Calculated properties

crystal & space group & system & method & wire grid's extinction ratio at 365 nm [dB] & wire grid's transmittance at 365 nm [%] \\
\hline
Zr2TiO3 & P-6 & gap: HSE06, wavelength: 365, period: 100, width: 30, height: 150 & Meep, on r²SCAN & 23.0 & 65 \\
ordered Cd0.5Zn0.5Te & #122 & - & Meep, on r²SCAN with the gap of HSE06 & 13.6 & 76 \\